Computed values

r²SCAN gives the indium–vacancy pair moving on the yttrium sublattice in bixbyite Y<sub>2</sub>O<sub>3</sub> (charge state -3) an E<sub>mig</sub> for 3D diffusion of 2.38 eV and an energy of the highest saddle point for an impurity jump of 2.21 eV. CCSD(T) embedded in RPA+ gives migration of the oxygen interstitial in β-Si<sub>3</sub>N<sub>4</sub> (charge state 0) (remark: this method missed its lab check) a diffusion barrier along [0 0 1] of 1.29 eV. HSE06 predicts that migration of the carbon interstitial in zinc-blende InP (charge state +2) has a barrier to long-range migration in 3D of 1.33 eV. r²SCAN on a learned potential's paths gives migration of the scandium interstitial in cubic ScN (ion charge: 3, path: the easiest) a migration energy of 1.48 eV. HSE06 gives the gallium–vacancy pair moving on the calcium sublattice in fluorite-type CaF<sub>2</sub> (charge state -1) an E<sub>mig</sub> for 3D diffusion of 1.63 eV. HSE06 gives the sulfur–vacancy pair moving on the silicon sublattice in 4H-SiC (charge state +1, unpaired electrons: 1) an E<sub>m</sub> in the (0 0 1) plane of 6.17 eV and an energy of the highest saddle point for an impurity jump of 1.94 eV. r²SCAN predicts that migration of the bromine interstitial in zinc-blende AlAs (charge state -1) has an E<sub>mig</sub> for 3D diffusion of 0.73 eV. r²SCAN on a learned potential's paths predicts that Ni migration by the interstitial mechanism in Ca3Ni8Cu (R-3m) (path: the easiest) has a migration energy of 0.52 eV. r²SCAN on a learned potential's paths gives Ba diffusing interstitially in pabstite (SnBaSi3O9) (ion charge: 2, path: the easiest) a migration energy of 2.81 eV. RPA+ on HSE06's orbitals gives oxygen vacancy hopping in rock-salt MgO (charge state +2) (remark: not checked against measurements) a migration energy for a nearest-neighbour jump of 2.97 Å of 2.21 eV. r²SCAN predicts that migration of the phosphorus interstitial in diamond-cubic Ge (charge state +1) has an E<sub>mig</sub> for 3D diffusion of 0.38 eV. HSE06 predicts that La migration by the interstitial mechanism in GaN (wurtzite, charge +3) (remark: In r2SCAN a form with the displaced host atom further from the guest, or the host further rearranged, lies up to 0.8 eV below the lowest compact form; In earlier runs, with structures that HSE06 relaxed itself, its barrier was 0.84 eV, so r2SCAN's may not suit this or the later methods; this method missed its lab check) has an E<sub>m</sub> in the (0 0 1) plane of 0.73 eV. HSE06 predicts that migration of the antimony interstitial in monoclinic ZrO<sub>2</sub> (charge state +5) (remark: r2SCAN's barrier changed by -0.31 eV from the smaller supercell to the larger, so it may not be converged in the cell's size) has a migration energy barrier along the [1 0 1] direction of 2.37 eV. CCSD(T) embedded in RPA+ gives migration of the silver interstitial in tetragonal SnO (charge state +1) (remark: this method missed its lab check) an E<sub>m</sub> in the (0 0 1) plane of 0.46 eV. HSE06 gives migration of the silicon interstitial in anatase TiO<sub>2</sub> (charge state +4) an E<sub>mig</sub> for 3D diffusion of 1.79 eV. HSE06 on a learned potential's paths gives silver vacancy hopping in AgH<sub>3</sub>C<sub>5</sub>O<sub>3</sub>S (P-1) (ion charge: 1, path: the easiest) a migration energy of 0.71 eV.